* BaAuP (P63/mmc): GGA-PBEsol wavenumber of the lowest-lying optical phonon at the Brillouin zone centre (negative if imaginary) 56.65 cm^-1
* LaAlS<sub>3</sub> (#63), treated as non-magnetic: GGA-PBE average volume per atom 20.5 A^3/atom
* Na<sub>3</sub>ScBr<sub>6</sub> (#14): GGA-PBE total magnetic moment per atom 0.00 μ_B/atom
* VF<sub>3</sub> (#62): r2SCAN+U max. atomic moment 1.54 Bohr magnetons, μ<sub>0M</sub> 0.45 T, E(lowest non-FM order) − E(FM) 5 meV per magnetic atom